DFT results

crystal  symmetry  functional  result
Li₅TlO₄  P4₂/nmc  r²SCAN  gap slope with pressure 32.8 meV/GPa; calculated gap slope with log volume -2.78 eV; calculated least direct gap slope with log volume -2.78 eV; hydrostatic bulk modulus 84.8 GPa
KCu₃S₂  C2/m  r²SCAN  gap slope with pressure 34.7 meV/GPa; calculated gap slope with log volume -1.70 eV; calculated least direct gap slope with log volume -1.48 eV; hydrostatic bulk modulus 48.9 GPa
TiVIrAl  F4̄3m  r²SCAN  gap slope with pressure -8.2 meV/GPa; calculated gap slope with log volume 1.57 eV; calculated least direct gap slope with log volume 1.59 eV; log moment slope with log volume 0.28; hydrostatic bulk modulus 193 GPa
Cr₃BO₆  Pnma  r²SCAN+U  gap slope with pressure 14.2 meV/GPa; calculated gap slope with log volume -3.12 eV; calculated least direct gap slope with log volume -3.11 eV; log moment slope with log volume 0.22; hydrostatic bulk modulus 219 GPa